Calculated properties

DFT (r2SCAN) gives a dilute Sn solute in rock-salt YAs in Fm-3m (remark: it replaces As) an enthalpy of solution at saturation of 0.98 eV, a change in volume on solute incorporation of 9.5 Å³ per solute atom and a binding energy E$_b$ of the most strongly bound adjacent solute–vacancy pair of 0.12 eV.
DFT (r2SCAN) predicts that a dilute Sn solute in MoN in P63/mmc (remark: it replaces Mo) has an enthalpy of solution at saturation of 3.80 eV and a change in volume on solute incorporation of 7.8 Å³ per solute atom.